monoclinic Tb2Pt9Ge3 (C2/c) by DFT-r2SCAN -> Tb 5d partial density of states at the Fermi level per eV per Tb atom 0.27, Pt 5d partial density of states at the Fermi level per eV per Pt atom 0.28, Ge 4s partial density of states at the Fermi level per eV per Ge atom 0.067, Ge 4p partial density of states at the Fermi level per eV per Ge atom 0.28
hexagonal Sc3Ru3SiP2 (P-62m) by DFT-r2SCAN -> Sc 3d partial density of states at the Fermi level per eV per Sc atom 0.20, Ru 4d partial density of states at the Fermi level per eV per Ru atom 0.46, Si 3p partial density of states at the Fermi level per eV per Si atom 0.12, P 3p partial density of states at the Fermi level per eV per P atom 0.050
LaAuZn2Ge (Imm2) by DFT-r2SCAN -> La 5d partial density of states at the Fermi level per eV per La atom 0.67, La 4f partial density of states at the Fermi level per eV per La atom 0.086, Au 5d partial density of states at the Fermi level per eV per Au atom 0.065, Zn 3d partial density of states at the Fermi level per eV per Zn atom 0.009, Ge 4s partial density of states at the Fermi level per eV per Ge atom 0.030, Ge 4p partial density of states at the Fermi level per eV per Ge atom 0.24
Pd5In2Sn (I4/mmm) by DFT-r2SCAN -> Pd 4d partial density of states at the Fermi level per eV per Pd atom 0.28, In 5s partial density of states at the Fermi level per eV per In atom 0.071, In 5p partial density of states at the Fermi level per eV per In atom 0.30, Sn 5s partial density of states at the Fermi level per eV per Sn atom 0.10, Sn 5p partial density of states at the Fermi level per eV per Sn atom 0.49
hexagonal Ca2Pt6Si3 (P-62m) by DFT-r2SCAN -> Ca 3d partial density of states at the Fermi level per eV per Ca atom 0.20, Pt 5d partial density of states at the Fermi level per eV per Pt atom 0.27, Si 3p partial density of states at the Fermi level per eV per Si atom 0.34
monoclinic KCdFe2Br8 (C2/m) by r²SCAN+U+rVV10 -> Cd 4d partial density of states at the Fermi level per eV per Cd atom 0.008, Fe 3d partial density of states at the Fermi level per eV per Fe atom 2.04, Br 4p partial density of states at the Fermi level per eV per Br atom 0.20
monoclinic MgPd2Ga8 (C2/m) by DFT-r2SCAN -> Pd 4d partial density of states at the Fermi level per eV per Pd atom 0.24, Ga 4s partial density of states at the Fermi level per eV per Ga atom 0.11, Ga 4p partial density of states at the Fermi level per eV per Ga atom 0.26
orthorhombic La2CoNi (Amm2) by DFT-r2SCAN -> La 5d partial density of states at the Fermi level per eV per La atom 0.67, La 4f partial density of states at the Fermi level per eV per La atom 0.066, Co 3d partial density of states at the Fermi level per eV per Co atom 0.44, Ni 3d partial density of states at the Fermi level per eV per Ni atom 0.27